r²SCAN run on Cr2Co3Zn (P4/mmm) finished: E above hull = 165 meV atom⁻¹, cohesive energy per atom = 3.63 eV per atom, D(EF) = 0.59 per eV per atom, bare linear specific-heat coefficient γb = 8.40 mJ/(mol K²), theoretical density = 8.40 g/cc